Computed values

PET-MAD-S 1.6 (machine-learned potential) gives trigonal BaAlGeH in P3m1, #156 a unit-cell volume of 86.11 Å³, a number of atoms in the cell of 4 and a volume per atom of 21.53 Å³. rVV10 gives VF5 in Cc (remark: doubtful: two programs disagree under rVV10) a unit-cell volume (Z = 4) of 338.4 Å³ and a volume per atom of 14.10 Å³. r2SCAN+rVV10 gives SrCoS2 in Cmcm a unit cell volume of 342.2 Å³ and a number of atoms in the cell of 16. HSE06+D3 predicts that CaCdSbBr in P-3m1 has a cell volume (Z = 2) of 232.3 Å³ and a volume per atom of 29.04 Å³. SevenNet-0 (machine-learned potential) predicts that tetragonal Y3Co2Ni in P4/mmm, #123 has a conventional cell volume of 114.4 Å³ and a number of formula units Z of 1. GGA-PBEsol predicts that CoP2O6 in P-31m (remark: not the ground state) has a cell volume (9 atoms) of 77.22 Å³ and a volume per atom of 8.580 Å³. r2SCAN meta-GGA gives rhombohedral Ti2PtAl3 in R-3m, #166 a unit cell volume (hexagonal axes) of 280.5 Å³ and a number of formula units Z of 3. GGA-PBEsol predicts that NbNiAl2 in I-4m2 has a unit cell volume of 115.2 Å³, a number of atoms in the cell of 8 and a volume per atom of 14.40 Å³. r2SCAN meta-GGA gives rhombohedral zinc hexafluorosilicate in R-3, #148 a conventional cell volume (hexagonal axes, 24 atoms) of 265.0 Å³. GGA-PBEsol predicts that orthorhombic Hf2PtGa in Pmmm, #47 has a volume of the conventional unit cell (4 atoms) of 69.96 Å³ and a volume per atom of 17.49 Å³. PET-OMAD-S (machine-learned potential) gives normal spinel magnesium orthostannate a unit cell volume (56 atoms) of 632.7 Å³. r2SCAN+SOC gives tetragonal MoRu2IrAl2 in I4mm, #107 a volume of the conventional unit cell (Z = 4) of 329.3 Å³ and a volume per atom of 13.72 Å³. r2SCAN meta-GGA gives trigonal Co2Pd3Ni in P3m1, #156 a unit-cell volume of 78.07 Å³ and a number of formula units Z of 1. r2SCAN meta-GGA predicts that Pb6C5Ge in P31m has a cell volume of 245.9 Å³, a number of formula units Z of 1 and a volume per atom of 20.49 Å³. r2SCAN meta-GGA gives Zr8Fe2Rh in C2/m a conventional cell volume of 436.3 Å³ and a number of formula units Z of 2. SevenNet-0 (machine-learned potential) gives monoclinic Ca2LuRuO6 in C2/m, #12 a unit cell volume of 258.3 Å³ and a number of atoms in the cell of 20.